CuGaCr4Te8 (F-43m) was studied in r2SCAN with spin–orbit coupling, where its Cu orbital moment for magnetization along the a axis equals 0.002 μB and its Cr orbital moment for magnetization along the a axis equals 0.017 μB.
Within r2SCAN with spin–orbit coupling, AuCoPd2 (P4/mmm, No. 123) is found to have a m_orb(Co) for M ∥ c of 0.113 μB, a m_orb(Pd) for M ∥ c of 0.024 μB, a Co orbital moment for magnetization along the a axis of 0.095 μB and a Pd orbital moment for magnetization along the a axis of 0.018 μB.
CFeMn2Ta (P4/mmm, No. 123) was studied in r2SCAN with spin–orbit coupling, where its m_orb(Ta) for M ∥ c equals -0.009 μB, its m_orb(Fe) for M ∥ c equals 0.071 μB, its Ta orbital moment for magnetization along the a axis equals -0.015 μB and its Mn orbital moment for magnetization along the a axis equals 0.022 μB.
MnV3Zr2 (R-3m, No. 166) was studied in r2SCAN with spin–orbit coupling, where its m_orb(V) for M ∥ c equals -0.018 μB.
Within r2SCAN with spin–orbit coupling, Ca3CrN8Ta3 (R-3m, No. 166) is found to have a Ta orbital moment for magnetization along the a axis of -0.004 μB.
Al3Hf2V (R-3m, No. 166) was studied in r2SCAN with spin–orbit coupling, where its m_orb(V) for M ∥ c equals -0.102 μB and its V orbital moment for magnetization along the a axis equals -0.064 μB.
inverse Heusler Fe2NiSi was studied in r2SCAN with spin–orbit coupling, where its Ni orbital moment for magnetization along the a axis equals 0.026 μB.
Within r2SCAN with spin–orbit coupling, Ba2Cu2O6Rh (C2/m, No. 12) is found to have a Cu orbital magnetic moment (spin quantization axis along b) of 0.024 μB, a Rh orbital magnetic moment (spin quantization axis along b) of 0.051 μB, an orbital moment per Cu atom for M ∥ [−0.28 0 1] of 0.050 μB and an orbital moment per Rh atom for M ∥ [−0.28 0 1] of 0.002 μB.